With DFT-r2SCAN, we obtain for tetragonal HoBeSiH (space group P4/nmm) a volume of the conventional unit cell of 104.2 Å³ and a number of atoms in the cell of 8.
Calculations on tetragonal SrCdAgSn2 (space group I-4m2) with DFT-r2SCAN yield a unit-cell volume (Z = 2) of 267.8 Å³ and a volume per atom of 26.78 Å³.
Calculations on thortveitite-type Lu2Si2O7 with MACE-MPA-0 (machine-learned potential) yield a unit cell volume (Z = 2) of 280.1 Å³.
Calculations on monoclinic Fe7MoO12 (space group C2/m) with r2SCAN+U yield a volume of the unit cell of 884.0 Å³, a number of formula units Z of 4 and a volume per atom of 11.05 Å³.
Calculations on Al (space group Cmcm) with DFT-HSE06 yield a cell volume (4 atoms) of 69.93 Å³ and a volume per atom of 17.48 Å³.
Calculations on rocksalt NaCl with DFT-PBEsol yield a conventional cell volume (Z = 4) of 174.6 Å³.
Calculations on monoclinic SnZrPtSTe4Se (space group Cm) with DFT-r2SCAN yield a unit cell volume of 516.0 Å³, a number of formula units Z of 2 and a volume per atom of 28.67 Å³.
Calculations on tetragonal MgRuH8 (space group I-4) with r2SCAN+rVV10 yield a cell volume (20 atoms) of 158.8 Å³ and a volume per atom of 7.940 Å³.
With vdW-DF, we obtain for tetragonal Ti2CuGa (space group P4/mmm) a unit cell volume of 62.72 Å³ and a number of atoms in the cell of 4.
With SevenNet-0 (machine-learned potential), we obtain for ScCdSn (space group P-62m) a unit cell volume (Z = 3) of 211.8 Å³.
With DFT-r2SCAN, we obtain for SrNi4C (space group P6/mmm) a cell volume V of 152.2 Å³ and a number of formula units Z of 2.
Calculations on cubic Au6BSn2 (space group Fm-3m) with AM05 yield a unit cell volume of 640.2 Å³ and a number of formula units Z of 4.
With DFT-r2SCAN, we obtain for monoclinic La8Pt2Se2Te3S (space group C2/m) a unit cell volume of 979.7 Å³ and a number of formula units Z of 2.
Calculations on orthorhombic CsKSb (space group Pnma) with r2SCAN+rVV10 yield a volume of the unit cell of 995.0 Å³ and a number of formula units Z of 8.
Calculations on trigonal Ta2Ru (space group P-3m1) with SevenNet-l3i5 (machine-learned potential) yield a unit cell volume of 100.4 Å³ and a number of formula units Z of 2.
With DFT-r2SCAN, we obtain for YGG (Y3Ga5O12) a volume of the conventional unit cell (Z = 8) of 1853 Å³ and a volume per atom of 11.58 Å³.